Crystal & Space group & Functional & Shortest phase-matched second-harmonic wavelength [nm] & Birefringence at a wavelength of 1064 nm & Poynting-vector walk-off ρ (optimal PM direction, λ = 1064 nm) [deg] \\
\hline
ordered Zr0.75Ti0.25O2 & No. 121 & crystal optics for second-harmonic generation (r2SCAN's bands, shifted to HSE06's gap) & 318 & 0.123 & 3.1 \\